Simulation summary

crystal  space group  functional  remark  optical refractive index  refractive index anisotropy (Δn)  lab value
olivine LiMgPO4  -  B3LYP  of the electrons alone, at long wavelengths  1.59  0.0174  -
beta-Ga2O3  C2/m  PBE+D3  of the electrons alone, at long wavelengths  2.04  0.0293  refractive index = 1.93
TiOTe  P213  r2SCAN+U, of the electrons alone, at long wavelengths  -  4.307  0.000  -
cubic spinel CdCr2O4  -  LDA  of the electrons alone, at long wavelengths  2.65  0.000  -
CdI2-type CoBr2  -  PBE+D3  D3 may have made this false; of the electrons alone, at long wavelengths  2.98  0.953  -
LiCuVO4  Imma  PBE+D3  of the electrons alone, at long wavelengths  2.65  0.663  -